Calculated properties

Compound; Space group; Method; Volume of the unit cell (Z = 2) [Å³]
Ta5Te2; I4/mmm; r²SCAN+rVV10; 296.5